PBEsol + spin-orbit coupling run on RhPtSb2 [P-3m1] finished: electron–phonon mass-enhancement parameter λ = 0.66, partial λ of the lowest three phonon branches relative to λ_tot = 58 %, superconducting critical temperature T_c = 2.2 K, superconducting critical temperature T_c (anisotropic calculation) = 2.4 K, T_c^McMillan = 2.4 K, critical temperature T_c estimated with the Allen–Dynes equation = 2.5 K
r2SCAN+rVV10 shifted to the HSE06 gap run on KH2At [P21/m] finished: E_onset (direct absorption, α = 1/μm) = 4.56 eV, computed onset energy in excess of the band gap E_g = 0.02 eV, E_onset (direct absorption, α = 10/μm) = 4.85 eV, α_direct at λ = 589 nm = 0.00 per μm, ideal PCE at 0.5 μm absorber thickness (direct transitions only) = 0.0 %
r2SCAN + spin-orbit coupling run on PtRh3Fe4 [#51] finished: total spin magnetisation (μ₀M_spin) = 1.79 T
r2SCAN+rVV10 run on Ag2S3 [#43] finished: net spin moment = 0.0 μB per atom
r2SCAN run on Rh6Zn2B [Fm-3m] finished: optical reflectivity R at 450 nm = 56 %, optical reflectivity R at 550 nm = 66 %, optical reflectivity R at 633 nm = 73 %, optical reflectivity R at 650 nm = 74 %
r2SCAN+rVV10 run on PdSBr2 [#2] finished: hole effective mass m_h* at 9° to the [011] axis = 0.61 m₀, hole effective mass m_h* at 13° to the [1−11] axis = 3.7 m₀, hole effective mass at 11° from the normal to the bc plane = 6.2 m₀
r2SCAN+rVV10 run on ZnO-SiO2 glass (molar ratio 80:20) (remark: a learned potential made the glass) finished: Cahill-Watson-Pohl minimum thermal conductivity at T = 300 K = 0.97 W m-1 K-1, glass-limit thermal conductivity from Cahill's formula for T ≫ Θ_D = 1.1 W m-1 K-1, longitudinal speed of sound = 5.29 km/s, transverse sound velocity v_t = 2.55 km/s
r2SCAN+rVV10 run on Fr2GeSe3 [#12] finished: mean Bader charge on francium atoms = 0.81 e, mean Bader charge on germanium atoms = 1.03 e, mean Bader charge on selenium atoms = -0.88 e